DFT results

compound, space group, case, functional, remark, result
MgAuO2, Cmmm, -, DFT-r2SCAN, -, "root-mean-square displacement of oxygen atoms along a at 298 K 0.084 Å; RMS atomic displacement (O, b axis, 298 K) 0.069 Å; √⟨u_c²⟩ of O at 298 K 0.078 Å"
Ba4Pd2Cu, Cm, -, DFT-r2SCAN, -, average Bader charge of Ba 0.99 e; average Bader charge of Pd -1.43 e; average Bader charge of Cu -1.09 e
Ac2UPuN4, P2/m, -, DFT-r2SCAN, -, formation energy per atom -1.45 eV per atom
TaRu2, P63/mmc, -, PET-OMat-S (machine-learned potential), -, arithmetic mean of the Voigt and Reuss shear moduli 72.09 GPa; Hill-averaged Young's modulus 197.6 GPa; elastic constant C11 377.6 GPa; elastic constant C12 260.5 GPa; elastic constant C13 141.1 GPa; elastic constant C33 456.2 GPa
Al4BN5, R3m, -, optB86b-vdW, doubtful: it includes the strain energy of another functional's geometry, formation energy per atom -1.35 eV per atom
D019 Ni3Sn, -, (10-10) plane strained biaxially by +1.6%, DFT (LDA), -, lowest zone-center optical phonon frequency (negative if imaginary) 101.1 1/cm
Cu3(AsF6)F6, Im-3m, "(211) surface, ending in half a plane of Cu over F", DFT-r2SCAN, -, work function Φ 8.24 eV
Sr5Cr2N6, C2/c, -, DFT-r2SCAN, -, bulk elastic modulus 86 GPa
Ti5Fe2Ru8Sn2Si3, R-3m, (11-23) surface, r2SCAN+rVV10, -, surface energy 2.74 J/m2
Ge (100) with a TiSi2 (010) (Cmcm) overlayer, -, -, r2SCAN+rVV10 with HSE06 band edges, this method failed a lab check: a barrier's change between two metals on one substrate, φBn 0.54 eV; φBp 0.13 eV
Ti3WAu2, P4/mmm, -, DFT-PBEsol, -, "elastic constant C13 148.3 GPa; elastic constant C33 191.5 GPa; elastic constant C44 64.69 GPa; ħω_p (directional average) 4.320 eV; ωp (basal plane) 4.612 eV; ħω_p,c 3.668 eV"
YScMgIn, F-43m, -, DFT-r2SCAN, -, number of electrons in occupied 5p states per In atom 2.9; EF-referenced center of mass of the occupied In 5p partial DOS -2.11 eV
Sn2MoO6(001) slab, P4_2/mnm, "terminated by SnO2 over MoO2, from the bulk band edges", r2SCAN+U, -, surface electron affinity 3.49 eV
ErPdGe, Imm2, -, DFT-r2SCAN, 4f levels left out, theoretical bandgap energy 0.00 eV
YMnTe3, Cmcm, -, HSE06+D3, the magnetic order is undecided, largest atomic magnetic moment 4.25 μ_B; saturation magnetization 0.36 T; energetic preference for ferromagnetism over the lowest-lying alternative ordering 50 meV per magnetic atom
PdPtCuAu, P4mm, -, DFT-r2SCAN, -, imaginary dielectric function ε2 (interband only) at 0.5 eV 78; imaginary dielectric function ε2 (interband only) at 0.75 eV 57; imaginary dielectric function ε2 (interband only) at 1 eV 40; imaginary dielectric function ε2 (interband only) at 1.25 eV 29; imaginary dielectric function ε2 (interband only) at 1.5 eV 23; imaginary dielectric function ε2 (interband only) at 2 eV 17
Y3Ir2AuZn3, P-62m, -, DFT-r2SCAN, "metallic, and in good metals electrons carry most of the heat", bulk modulus divided by modulus of rigidity 2.78; longitudinal wave speed cL 4.04 km s⁻¹; transverse elastic wave velocity vt 1.99 km s⁻¹; average acoustic velocity 2.23 km s⁻¹; Debye temperature 248 K; minimum lattice contribution to the thermal conductivity 0.62 W/(m·K)
"As-Se-S-Ge glass (37 at.% Se, 13 at.% S and 6 at.% Ge, balance As)", -, -, r2SCAN with HSE06's shift, a learned potential made the glass, n(1550 nm) 2.804
Mg2RhAu, P4/mmm, -, DFT-r2SCAN, -, elastic stiffness constant C11 187 GPa; elastic stiffness constant C12 66.2 GPa; elastic stiffness constant C13 96.4 GPa; elastic stiffness constant C33 140 GPa; elastic stiffness constant C44 78.1 GPa; elastic stiffness constant C66 59.7 GPa
Zr2SbS, R3m, -, DFT-r2SCAN, -, number of electrons in occupied 4d states per Zr atom 3.3; EF-referenced center of mass of the occupied Zr 4d partial DOS -3.18 eV; number of electrons in occupied 5s states per Sb atom 1.5; EF-referenced center of mass of the occupied Sb 5s partial DOS -10.15 eV; number of electrons in occupied 5p states per Sb atom 3.6; EF-referenced center of mass of the occupied Sb 5p partial DOS -3.31 eV
K5CuO2Se, P4/mmm, -, r2SCAN+rVV10, -, electron effective mass 1.30 mₑ
K2TaVO6, P4mm, -, DFT-r2SCAN, -, electron effective mass 0.55 mₑ
K2ZrAs2O6, P-3m1, -, DFT-r2SCAN, -, E_above_hull 21 meV per atom; E_coh 4.96 eV per atom; mass density 3.54 g cm⁻³
Li2O2, Pnma, evaluated at temperature T = 300 K, DFT-r2SCAN, -, third- to second-order force ratio F3/F2 in percent at classical thermal displacements 27; four-phonon percentage of the total scattering rate of heat-carrying phonons 14; coherences' conductivity κC as a percentage of total lattice thermal conductivity 15